Computed values

crystal; space group; system; theory; remark; result
Pt2PdFe9; P4/mmm; -; r2SCAN meta-GGA; -; total magnetic moment per atom 2.26 μB per atom
kotulskite (PdTe); P63/mmc; neutral Te vacancy, Te-rich; r2SCAN meta-GGA; -; "formation energy before relaxation 1.47 eV; ΔM_tot 0.0 μB"
Tl2NiF4; I4/mmm; -; r²SCAN+U; -; formation energy from the elements -2.11 eV/atom
Sr2CuO3; Immm; Cd substituting for Sr, 1 in 10; vdW-DF-C09; doubtful: it includes the strain energy of another functional's geometry; energy of substitution 4.41 eV